Computed values

1. Ti$_4$CSb$_2$, (001) film, ≈14-Å-thick layer with the outermost Ti substituted by Hf, indices in the ordered crystal's lattice basis: DFT (PBEsol) density of electronic states g(E) within roughly 0.2 eV on either side of the Fermi level 0.700 states/eV per atom
2. Ag$_2$Al$_3$ (space group I4/mmm), cell parameters taken from Ru$_2$Al$_3$: SCAN+rVV10 density of electronic states g(E) within roughly 0.2 eV on either side of the Fermi level 0.365 states/eV per atom
3. MgLa2 (space group Cmcm): r2SCAN meta-GGA density of electronic states g(E) within roughly 0.2 eV on either side of the Fermi level 1.112 states/eV per atom
4. MnNiN2 (space group I-42d): rSCAN density of electronic states g(E) within roughly 0.2 eV on either side of the Fermi level 0.728 states/eV per atom
5. Ni$_4$Zn$_3$Ge (space group I4/mmm): DFT (PBEsol) density of electronic states g(E) within roughly 0.2 eV on either side of the Fermi level 0.551 states/eV per atom
6. BaSrSi$_4$ (space group Immm): rev-vdW-DF2 density of electronic states g(E) within roughly 0.2 eV on either side of the Fermi level 0.454 states/eV per atom
7. TaCoAl (space group P-62m): r2SCAN meta-GGA density of electronic states g(E) within roughly 0.2 eV on either side of the Fermi level 0.431 states/eV per atom
8. Ca$_4$Au$_3$Sb (space group I4/mmm): BEEF-vdW density of electronic states g(E) within roughly 0.2 eV on either side of the Fermi level 0.496 states/eV per atom
9. PdPt$_2$NiGe$_2$ (space group P3m1): LAK density of electronic states g(E) within roughly 0.2 eV on either side of the Fermi level 0.354 states/eV per atom
10. ZrTiZn$_4$ (space group F$\bar{4}$3m): rVV10 density of electronic states g(E) within roughly 0.2 eV on either side of the Fermi level 0.712 states/eV per atom, near-E$_F$ spin polarization -27.30 %, maximum local spin moment 0.999 μ_B
11. CaLa$_2$Zn (space group P4/mmm), biaxially strained by +0.8% in the (100) plane: r2SCAN+SOC density of electronic states g(E) within roughly 0.2 eV on either side of the Fermi level 1.082 states/eV per atom, mean Fermi speed 2.544 10⁵ m/s, strain energy E$_s$ 0.558 meV/atom, half-trace of the in-plane stress tensor (compression negative) 0.319 GPa
12. Ni$_2$Ge$_2$STe$_3$ (space group R3m): HSE06 hybrid DFT density of electronic states g(E) within roughly 0.2 eV on either side of the Fermi level 0.295 states/eV per atom